Formula	Space group	Case	Method	Remark	Result	observed
beta-Ga2O3	C2/m	N on O's site next to S on O's site	HSE06	-	metastable transition level ε(+4/+3) measured from the VBM 0.67 eV; metastable transition level ε(+4/+3) measured down from the CBM 3.51 eV; metastable transition level ε(+3/+2) measured from the VBM 1.51 eV; metastable transition level ε(+3/+2) measured down from the CBM 2.67 eV; metastable transition level ε(+2/+1) measured from the VBM 1.04 eV; metastable transition level ε(+2/+1) measured down from the CBM 3.15 eV	-
Ni7Ga	P-6m2	-	r2SCAN	-	DOS at E_F 1.33 per eV per atom	-
Ga6Se5S	P3m1	at 6 GPa	HISS	-	calculated bandgap 1.7 eV	-
Li3LuSb2	P-3m1	-	r2SCAN shifted to the HSE06 gap	-	calculated offset of the absorption onset above the band gap 1.32 eV; direct absorption onset at α = 10 μm⁻¹ 1.70 eV; α_dir(589 nm) 28 per μm; ideal solar cell efficiency η (thickness L = 0.5 μm, direct absorption) 0.3 %	-
BaInPd2Sb	P4/nmm	-	r2SCAN	-	average Bader volume per Ba atom 26.2 Å^3; average Bader volume per Pd atom 23.5 Å^3; average Bader volume per In atom 23.2 Å^3; average Bader volume per Sb atom 26.2 Å^3	-
CuZn(110)/Y2SiO5(−111)	-	-	r2SCAN+rVV10 with HSE06 band edges	-	Schottky barrier to the conduction band 2.84 eV	-
MgO3Sn	P2_1/m	-1.5% (001) biaxial strain	PBEsol+D3	-	calculated bandgap 1.5 eV	MgO3Sn (phase not stated): optical gap = 3.38 eV (film, direct allowed, spray-deposited from 1:1 Mg:Sn solution, annealed at 500 C, Tauc plot)
O20Sn9Ti	C2/m	F substitutional on O, atomic position 4i: 0.06, 0, 0.25	r2SCAN with HSE06 band edges	further charges may be stable	transition level ε(+1/0) measured from the VBM 2.78 eV; transition level ε(+1/0) measured down from the CBM 0.49 eV	-